At the r2SCAN meta-GGA level, Ti6PdGaN2 (Fm-3m) shows a bare plasma frequency ω_pl of 2.28 eV, a root-mean-square Fermi velocity of 1.82 ×10⁵ m/s, a λ × ρ_0 of 20.3 ×10⁻¹⁶ Ω m² and a spin polarization of the current of -22 %.

At the HSE06 hybrid DFT level, a C–Si defect pair (C_As–Si_Ga) in GaAs (gallium(III) arsenide) shows a net spin moment at charge 0 of 0 Bohr magnetons.

At the r2SCAN meta-GGA level, Ce5Sn3 (No. 193) shows a cohesive energy of 4.43 eV atom⁻¹, a density of 6.75 g cm⁻³ and a ΔE_f with SOC of -0.717 eV atom⁻¹.

At the r²SCAN+rVV10 level, a Mo3Si (110)/CuS2 (110) stack shows an ideal work of separation of 4.14 J m⁻², a shortest interatomic distance across the interface of 2.29 angstrom and an interfacial contact potential of -1.34 eV.

According to r²SCAN+rVV10, ZrSnSe4 (No. 44) (at T = 600 K) has a lattice thermal conductivity along the a axis of 2.5 W m⁻¹ K⁻¹, a LTC along the b-axis of 1.5 W m⁻¹ K⁻¹ and a lattice part of the thermal conductivity along c of 0.45 W m⁻¹ K⁻¹.

According to r²SCAN with HSE06 band edges, F on O's site in Pb4Zr3TiO12 (P1) (site 1a at 0.5 0.91 0.01, in the growth that favours it most) (remark: further charges may be stable) has a formation energy (charge +1, Fermi level at VBM) of -2.13 eV.

At the r²SCAN+rVV10 level, C2H3F2NO (No. 14) shows an elastic tensor component C46 of -2.9 GPa.

According to DFT-LDA, CsAuSe3 (No. 15) (remark: doubtful: it includes the strain energy of another functional's geometry) has a heat of formation of -0.35 eV atom⁻¹.